When PbHg2Te4 [I-4, #82] is calculated with HSE06 with spin-orbit coupling, the Eg (HSE06+SOC) is 0.00 eV and the HSE06 topological band gap is 0.00 eV.